Simulation summary

HSE06@PBE gives Cd$_{6}$ZnSTe$_{6}$ (Cm, monoclinic) a calculated minimum direct band gap of 1.410 eV. In the lab, ZnSe (P63mc) shows a band gap of 2.8 eV (wurtzite, 300 K, direct). MS2 predicts that 2H-zinc selenide has a calculated minimum direct band gap of 1.732 eV. In experiments on GaP (F-43m), the smallest direct gap is 2.8 eV. DFT (LDA) predicts that zinc-blende GaP (F-43m) has a calculated minimum direct band gap of 1.894 eV. GW (G0W0@PBE) gives MgCdZnS3 (P3m1) a calculated minimum direct band gap of 2.830 eV. HSE06@PBE predicts that Ba$_{2}$PI (R$\bar{3}$m, rhombohedral) has a calculated minimum direct band gap of 1.893 eV. PBE0@PBE gives ordered Ga$_{0.5}$Al$_{0.5}$N (R3m, rhombohedral) (+0.8% biaxial strain in the (0001) plane) a calculated minimum direct band gap of 4.583 eV. GW (G0W0@PBEsol) gives antifluorite Na2S (Fm-3m) a calculated minimum direct band gap of 4.208 eV. PBE+D3(BJ) gives a sheet of Bi3AsSe6 (Cm) (1 layer) a calculated minimum direct band gap of 1.200 eV.